{"compound": "C13H18ClNO2", "space_group": "P-1", "method": "r2SCAN+rVV10", "nearest neighbours (H–N) [Å]": 1.03, "nearest neighbours (C–H) [Å]": 1.08, "nearest neighbours (C–O) [Å]": 1.26, "nearest neighbours (C–C) [Å]": 1.34, "nearest neighbours (C–Cl) [Å]": 1.74}
{"compound": "Li3IrO4", "space_group": "C2/m", "method": "r2SCAN", "nearest neighbours (Ir–O) [Å]": 1.90, "nearest neighbours (Li–O) [Å]": 1.99}